Computed values

When tetragonal AuIn₄ in I4₁/a is calculated with PBEsol, the volume is 24 Å³ per atom.
We ran r²SCAN + spin-orbit coupling on conduction electrons in trigonal potassium nickel(IV) periodate in P312 (remark: The electrons are so heavy that they may hop rather than move in bands, which the calculation assumes) and found that its peak thermoelectric power factor per relaxation time at 300 K is 15 ×10¹⁰ W/(m K² s), its peak thermoelectric power factor per relaxation time at 600 K is 19 ×10¹⁰ W/(m K² s) and its peak thermoelectric power factor per relaxation time at 900 K is 19 ×10¹⁰ W/(m K² s).
We ran r2SCAN on hexagonal Ta₂Fe₃Sn in P6₃/mmc and found that its tantalum 5d density of states at the Fermi energy per eV per tantalum atom is 0.96, its iron 3d density of states at the Fermi energy per eV per iron atom is 0.62, its tin 5s density of states at the Fermi energy per eV per tin atom is 0.009 and its tin 5p density of states at the Fermi energy per eV per tin atom is 0.13.
When cubic SrIn₇ in Fm3̄m is calculated with r2SCAN, the plasma energy is 6.93 eV, the √⟨v_F²⟩ is 10.4 ×10⁵ m/s and the ρλ is 11.4 ×10⁻¹⁶ Ω m².
We ran r2SCAN on orthorhombic Ca₃Co₈B₆ in Fmmm and found that its interband ε_2 averaged over 800–2500 nm is 29.
We ran r2SCAN on monoclinic lithium metaphosphate in P2₁/c and found that its ΔH_f is -2.5 eV/atom. Experiment gives LiPO3 (monoclinic, P2/c) a formation enthalpy of -1254.8 kJ/mol (298 K).
When orthorhombic NbCo₂P in Pnma is calculated with r2SCAN, the mean Bader effective charge Q_B of Nb is 1.34 e, the mean Bader effective charge Q_B of Co is -0.22 e and the mean Bader effective charge Q_B of P is -0.89 e.
We ran r²SCAN with HSE06 band edges on a silicon-for-boron substitution (SiB) in orthorhombic CaAlO(BO₃) in Ccc2 (defect formation energy minimized over growth conditions) (remark: further charges may be stable) and found that its defect formation energy at the valence band maximum (q = +1) is -2.65 eV, its defect formation energy at the valence band maximum (q = 0) is 2.33 eV and its defect formation energy at the valence band maximum (q = -1) is 7.31 eV.
We ran r²SCAN+rVV10 on the MoS₂(0001) (R3m)/FeSe₂(001) (Pnnm) interface and found that its interface separation energy is 0.33 J m-2, its d_min (film–substrate) is 3.16 Å and its interface dipole barrier is 0.15 eV.
We ran rMS-RPBEl on Hf2Zr2P in P-3m1 and found that its volume is 21 Å³ per atom.
When interstitial W in YWN3 in C2/c is calculated with r²SCAN with HSE06 band edges (remark: further charges may be stable), the no-phonon line energy for hole trapping by the defect in charge state +2 is 1.81 eV, the structural relaxation energy after a defect of charge +2 captures a hole is 0.88 eV, the average phonon energy for hole capture in charge state +2 is 39 meV, the luminescence band maximum for radiative capture of a hole by the defect with charge +2 is 0.93 eV and the luminescence band width at 300 K for capture of a hole by the defect with charge +2 is 0.55 eV.
When a 2D form of monoclinic ordered In₀.₂₅Ga₀.₇₅Te₀.₂₅Se₀.₇₅ in Cm (1-layer) is calculated with r²SCAN+D3(BJ), the ΔH_f is -0.5 eV/atom.